Simulation summary

* Ag3ZrSe4 [Amm2]: PBEsol cell volume V (16 atoms) 419.8 Å³, volume per atom 26.24 Å³
* Ca2RuC6 [R-3m]: HSE06 cell volume V (hexagonal axes) 438.2 Å³, number of atoms in the cell 27
* Li2BaO2 [P-3m1]: r2SCAN unit-cell volume (Z = 1) 68.59 Å³, volume per atom 13.72 Å³
* NaScMg2Hf2 [P-6m2]: r²SCAN+rVV10 unit cell volume (6 atoms) 143.0 Å³
* SnHfGe2 [P3m1]: PBEsol volume of the conventional unit cell (Z = 3) 337.3 Å³
* K2GdScS4 [P2/m]: r2SCAN cell volume (Z = 1) 198.1 Å³
* CsCuFe2Se4 [Pma2]: r2SCAN unit cell volume 481.3 Å³, number of formula units Z 2
* Ta3Nb3C2N4 [Pm]: PET-OMat-S (machine-learned potential) volume of the conventional unit cell 142.2 Å³, number of atoms in the cell 12
* TiNiAl4 [P-1]: MEAM (force field) volume of the unit cell (Z = 4) 367.0 Å³
* Li4NiCo3(PO4)4 [Pm]: r²SCAN+U cell volume V 281.4 Å³, number of formula units Z 1
* YMn2Sn2 [I4/mmm]: BEEF-vdW (remark: not the ground state) unit cell volume 222.3 Å³, number of atoms in the cell 10
* CaPt2Ge2 [P4/nmm]: r2SCAN unit cell volume 187.8 Å³, number of formula units Z 2, volume per atom 18.78 Å³
* GaIn3Sb3As [Pm]: r2SCAN volume of the unit cell 255.6 Å³, number of atoms in the cell 8
* Ag12Ga6Sn [R-3]: r2SCAN cell volume V (hexagonal axes, 57 atoms) 992.4 Å³
* K2SrTe2 [P-3m1]: r²SCAN+rVV10 unit-cell volume 200.3 Å³, number of formula units Z 1
* Ga4AlBAs6 [P3m1]: r2SCAN unit cell volume 255.5 Å³, number of formula units Z 1
* ordered Si0.25Ge0.75O2 [C2]: PBEsol volume of the conventional unit cell 353.2 Å³, number of atoms in the cell 24, volume per atom 14.72 Å³
* Al12P9Sb2As [Cm]: GFN1-xTB (tight binding) cell volume (Z = 2) 1054 Å³, volume per atom 21.95 Å³
* MgAgCuIn [F-43m]: SCAN cell volume V 269.6 Å³, number of atoms in the cell 16
* NbAuAl [Cmcm]: r²SCAN+D3(BJ)-ATM unit cell volume (Z = 4) 198.7 Å³
* Sm2Ni2Si2I [I4/mmm]: r2SCAN cell volume V (Z = 2) 306.6 Å³, volume per atom 21.90 Å³
* ferroselite (FeSe2): PET-OMAD-S (machine-learned potential) volume of the conventional unit cell (6 atoms) 95.31 Å³, volume per atom 15.88 Å³
* Au4In3Ge [Pmm2]: r2SCAN conventional cell volume (8 atoms) 163.9 Å³, volume per atom 20.49 Å³
* Rh2In3 [P-3m1]: HISS cell volume (Z = 1) 94.17 Å³
* Hf4TiN5 [I4/m]: SevenNet-l3i5 (machine-learned potential) unit-cell volume 226.8 Å³, number of formula units Z 2
* LaPd3O4 [Pm-3n]: r2SCAN unit-cell volume (Z = 2) 206.9 Å³, volume per atom 12.93 Å³
* InGaO3 [R-3]: SevenNet-l3i5 (machine-learned potential) unit cell volume (hexagonal axes) 348.2 Å³, number of atoms in the cell 30, volume per atom 11.61 Å³
* HfS2 [P2_1/c]: PET-MAD-S 1.6 (machine-learned potential) cell volume V (Z = 4) 243.9 Å³
* TiBiTe2 [P-6m2]: r2SCAN unit-cell volume (4 atoms) 119.2 Å³, volume per atom 29.79 Å³
* Ba16GdSc15O40 [Pm]: r2SCAN unit cell volume (Z = 1) 1138 Å³
* Ni2MnIn [Fm-3m]: HSE06 cell volume V 228.8 Å³, number of formula units Z 4, volume per atom 14.30 Å³
* Hf3Zr3N6S2O [Cm]: r2SCAN volume of the conventional unit cell 405.1 Å³, number of formula units Z 2